Al9IrMo2 (space group P312, no. 149) / r2SCAN+SOC / unit cell volume: 178.9 Å³ / number of formula units Z: 1 / volume per atom: 14.91 Å³
Ga2Fe3Mn3 (space group C2/m, no. 12) / DFT (PBEsol) / unit cell volume: 185.5 Å³ / number of formula units Z: 2
silicon(IV) oxide (space group C2221, no. 20) / r2SCAN meta-GGA / unit cell volume (Z = 8): 358.7 Å³ / volume per atom: 14.95 Å³
InPd2Sc2 (space group Immm, no. 71) / r2SCAN meta-GGA / unit cell volume: 193.3 Å³ / number of formula units Z: 2
AlFe12V3 (space group P-6m2, no. 187) / DFT (PBE) / unit cell volume: 185.3 Å³ / number of formula units Z: 1
TiZr2C2 (space group C2/m, no. 12) / r2SCAN meta-GGA / unit cell volume (20 atoms): 291.4 Å³
TaBeB (space group P-6m2) / r2SCAN meta-GGA / unit cell volume (3 atoms): 29.61 Å³ / volume per atom: 9.870 Å³
BaGaGeF (space group P4/nmm) / PET-MAD-S 1.6 (machine-learned potential) / unit cell volume (8 atoms): 178.1 Å³
LaPt4B (space group P6/mmm) / r2SCAN meta-GGA / unit cell volume: 200.6 Å³ / number of formula units Z: 2 / volume per atom: 16.72 Å³
Ba3Ho4O9 (space group R32) / r2SCAN meta-GGA / unit cell volume (hexagonal axes): 804.5 Å³ / number of atoms in the cell: 48
Zn4GeSb3 (space group Pm-3m, no. 221) / DFT (PBEsol) / unit cell volume (Z = 1): 166.0 Å³
AlNa3O3 (space group P21/c, no. 14) / r2SCAN meta-GGA / unit cell volume: 363.4 Å³ / number of atoms in the cell: 28
NiLuSi3 (space group Cmmm, no. 65) / B3LYP / unit cell volume (Z = 4): 324.0 Å³ / volume per atom: 16.20 Å³
Sb (space group Im-3m) / PBEsol+SOC / unit cell volume (2 atoms): 51.94 Å³ / volume per atom: 25.97 Å³
Sn2Au3RuEr2 (space group P-4m2, no. 115) / HSE06 hybrid DFT (remark: doubtful) / unit cell volume: 163.8 Å³ / number of formula units Z: 1
PbSiC2 (space group P-4m2, no. 115) / PET-OMat-S (machine-learned potential) / unit cell volume (4 atoms): 56.37 Å³
YCl3 (space group C2/m) / BEEF-vdW / unit cell volume: 523.8 Å³ / number of atoms in the cell: 16
AuIrF6 (space group P-1) / r2SCAN meta-GGA / unit cell volume: 113.9 Å³ / number of atoms in the cell: 8
Si2HfVN4 (space group R3m, no. 160) / DFT (PBEsol) / unit cell volume (hexagonal axes): 218.5 Å³ / number of atoms in the cell: 24
RhNi2AgAl4 (space group P4/mmm) / DFT-LDA / unit cell volume: 102.7 Å³ / number of formula units Z: 1
SnZnCu2S2Se2 (space group Fmm2, no. 42) / HSE06 hybrid DFT / unit cell volume (Z = 4): 696.5 Å³ / volume per atom: 21.77 Å³
RuSrSi2 (space group Cmcm, no. 63) / r2SCAN meta-GGA / unit cell volume (16 atoms): 313.8 Å³ / volume per atom: 19.61 Å³
Al2CuAgS4 (space group Pc, no. 7) / r2SCAN meta-GGA / unit cell volume (16 atoms): 316.0 Å³
half-Heusler lithium zinc arsenide / DFT (PBEsol) / unit cell volume: 203.5 Å³ / number of formula units Z: 4 / volume per atom: 16.96 Å³
hexagonal dinickel phosphide / r2SCAN meta-GGA / unit cell volume: 98.01 Å³ / number of formula units Z: 3 / volume per atom: 10.89 Å³
CoTh2C2 (space group I4/mmm, no. 139) / r2SCAN+rVV10 / unit cell volume (10 atoms): 174.5 Å³ / volume per atom: 17.45 Å³
Sr8H8I5Br3 (space group P4mm) / r2SCAN+rVV10 / unit cell volume: 578.2 Å³ / number of atoms in the cell: 24
Co3Pb (space group Cmcm) / HSE06 hybrid DFT (remark: doubtful) / unit cell volume (Z = 4): 247.8 Å³
GaLiSeS (space group Cm, no. 8) / DFT (PBE) / unit cell volume (Z = 4): 356.4 Å³
ZnNi2Fe (space group Fm-3m, no. 225) / r2SCAN meta-GGA / unit cell volume: 184.2 Å³ / number of formula units Z: 4 / volume per atom: 11.51 Å³
PdTiS2 (space group P-6m2, no. 187) / HSE06 hybrid DFT / unit cell volume (Z = 1): 71.08 Å³ / volume per atom: 17.77 Å³
wurtzite zinc monoselenide / DFT (PBEsol) / unit cell volume (Z = 2): 89.69 Å³